Q: What does vdW-DF2 give for rutile MoO2 [P4_2/mnm] (remark: doubtful: it includes the strain energy of another functional's geometry)?
A: The formation energy is -2.14 eV/atom.
In experiments on MoO2 (P42/mnm), the formation enthalpy is -130 kcal/mol (tetragonal, TiO2 type, 298 K).

Q: What does DFT-r2SCAN give for PdCrTe3 [R-3]?
A: The log moment slope with log volume is 0.88 and the hydrostatic bulk modulus is 63.2 GPa.